First-principles data

Within r2SCAN, a 2D sheet of TaSSe (2L, parallel, top-layer Se over bottom-layer S) is found to have an electronic density of states near the Fermi level (within about 0.2 eV) of 0.769 states/eV per atom.

A sheet of SnSeTe (two layers, turned 180°, Te over Se) was studied in r2SCAN+D3(BJ), where its electronic density of states near the Fermi level (within about 0.2 eV) equals 0.315 states/eV per atom.

Within r2SCAN, cubic SrCd (space group Pm-3m, No. 221) is found to have an electronic density of states near the Fermi level (within about 0.2 eV) of 0.710 states/eV per atom, a mean Fermi speed of 6.140 10⁵ m/s, an unscreened plasma energy averaged over polarisation directions of 5.193 eV and a ρ_0λ averaged over transport directions of 13.81 10⁻¹⁶ Ω m².

Within r2SCAN, tetragonal SrPd2Ge2 (space group I4/mmm, No. 139) (with the lattice vectors of CaPd2Ge2) is found to have an electronic density of states near the Fermi level (within about 0.2 eV) of 0.536 states/eV per atom.